DFT results

1. Sr3AgFe2O8 (Pmm2): HSE06 hybrid DFT theoretical bandgap 0.00 eV
2. Mg7Al10 (R-3m): r2SCAN meta-GGA volume-normalized absorption cross section of a small nanosphere in water (400–700 nm) 6.1 μm²/μm³, volume-normalized absorption cross section of a small nanosphere in water (700–1350 nm) 1.8 μm²/μm³
3. AgBiGe₂Se₆ (C2/c): r²SCAN+SOC valence-band spin-splitting energy 0.00 meV, k-linear spin-splitting coefficient of the valence band 0.00 eV Å, conduction band spin-splitting energy 0.00 meV, k-linear conduction-band spin-splitting coefficient 0.00 eV Å
4. SiCoGe (Pnma), +2% uniaxial strain along [010], other dimensions held: PET-OMat-S (machine-learned potential) elastic strain energy 3.237 meV per atom, uniaxial stress σ (positive in tension) 3.443 GPa
5. Ca2NiP (Amm2): r2SCAN meta-GGA CIE 1976 lightness 72, a* value -6, b* 13, C* (CIELAB color) 15
6. Y₂AgZn₅ (Cmcm): r2SCAN meta-GGA interband part of Im ε(ω) at a photon energy of 0.5 eV 98, interband part of Im ε(ω) at a photon energy of 0.75 eV 78, interband part of Im ε(ω) at a photon energy of 1 eV 53, interband part of Im ε(ω) at a photon energy of 1.25 eV 37, interband part of Im ε(ω) at a photon energy of 1.5 eV 21, interband part of Im ε(ω) at a photon energy of 2 eV 12
7. YAu2Al2 (P4/nmm): r2SCAN meta-GGA wavelength at the reflectance minimum 410 nm, dip reflectance 39 %
8. Mn₃SnC (Pm3̄m): PBEsol+DMFT at 600 K with a fixed double counting magnetic-ion contribution to the states at the poorer edge of the DMFT gap (0 if there is no gap or a wide band sets it) 0.00 %, average long-lived magnetic moment of the Mn atoms from DMFT 2.70 Bohr magnetons
9. Ca₂IrAl₃ (P6₃/mmc): r2SCAN meta-GGA Ir 5d electron count per atom (filled states) 8.3, DOS-weighted average of E − E_F over occupied Ir 5d states -2.54 eV, Al 3p electron count per atom (filled states) 2.6, DOS-weighted average of E − E_F over occupied Al 3p states -2.72 eV
10. FePtPaO₆ (P3̄1c): HSE06 hybrid DFT size of the largest magnetic moment inside any iron atomic sphere 4.08 Bohr magnetons
11. Pbcn Rh₂S₃(100)/Fd3̄m Si(100) interface: r²SCAN+rVV10 shortest interatomic distance across the interface 2.17 Å, dipole potential step across the interface 0.267 eV
12. F4̄3m GaSb(111)A/R3̄m Bi₂GeTe₄(0001) interface: r²SCAN+rVV10 interface separation energy 0.43 J/m2, shortest interatomic distance across the interface 2.92 Å
13. SrCaMgSbP (Cmc2₁): r²SCAN+rVV10 energy above the convex hull 61 meV per atom, cohesive energy per atom 3.60 eV atom⁻¹, volumetric mass density 3.55 g/cm^3, E_form (SOC) -1.138 eV atom⁻¹
14. Ni4PtZn5 (P4/mmm): r2SCAN meta-GGA interband part of Im ε(ω) at a photon energy of 3 eV 8.3, interband part of Im ε(ω) at a photon energy of 5 eV 7.8
15. RhPt₆Al (P4/mmm): r2SCAN meta-GGA mean Bader charge on rhodium atoms 0.31 e, mean Bader charge on platinum atoms -0.42 e, mean Bader charge on aluminum atoms 2.20 e
16. Tl₂TcCl₆ (P3̄m1): HSE06 hybrid DFT theoretical minimum direct band gap 3.02 eV
17. PbCu₂MnCl₈ (P1̄): HSE06 hybrid DFT theoretical minimum direct band gap 0.31 eV
18. SrNbNO₂ (P4mm), on the lattice of BaNbNO2: PBEsol+DMFT maximum dynamically screened moment of a d shell in the paramagnetic state 0.029 Bohr magnetons, largest instantaneous d-shell moment m_inst 1.458 Bohr magnetons
19. MgCuGa₂ (Cmcm): r2SCAN meta-GGA CIE 1976 lightness 85, a* value -1, b* -4, C* (CIELAB color) 4
20. Y2InSe (Cmcm): r²SCAN+rVV10 interband part of Im ε(ω) at a photon energy of 3 eV 5.5, interband part of Im ε(ω) at a photon energy of 5 eV 9.1
21. Ga₄Se₃S (Pmc2₁), atomically thin sheet, 1 layer: r²SCAN+D3(BJ) cleavage energy E_cl 0.26 J/m2
22. Tl4TiSe4 (P21/c): r²SCAN+SOC valence-band spin-splitting energy 0.00 meV, k-linear spin-splitting coefficient of the valence band 0.00 eV Å, conduction band spin-splitting energy 0.00 meV, k-linear conduction-band spin-splitting coefficient 0.00 eV Å
23. GaP₂O₆F (C2/c): HSE06 hybrid DFT theoretical minimum direct band gap 7.09 eV, bandgap calculated with spin–orbit coupling (SOC) 6.90 eV
24. AgTaO2F2 (P21/m): r2SCAN meta-GGA 46 component of the elastic stiffness tensor in Voigt notation -2.9 GPa